Calculated properties

Calculations on ScZrTi2As2 (space group I4mm) with r²SCAN yield a volume of the conventional unit cell (12 atoms) of 213.4 Å³.
Calculations on Pb4CGe3 (space group P-4m2) with HSEsol yield a unit cell volume of 217.4 Å³ and a number of atoms in the cell of 8.
With r²SCAN, we obtain for NaNpO2(BO3) (space group P63/mmc) a volume of the conventional unit cell of 191.0 Å³ and a number of formula units Z of 2.
Calculations on Bi2O2S3Sr2 (space group C2/m) with r2SCAN+rVV10 yield a cell volume (18 atoms) of 403.5 Å³.
Calculations on orthorhombic platinum silicide (space group Pnma) with GGA-PBE yield a volume of the conventional unit cell of 122.9 Å³ and a number of atoms in the cell of 8.
Calculations on Br4Cl2Ge3 (space group P-1) with r2SCAN+rVV10 yield a conventional cell volume (9 atoms) of 263.4 Å³.
With r²SCAN, we obtain for Bi2GeO5 (space group Cmc2_1) a unit cell volume of 468.8 Å³ and a number of formula units Z of 4.
Calculations on BrCuHgS (space group Pna2_1) with r2SCAN+rVV10 yield a cell volume V (16 atoms) of 376.3 Å³.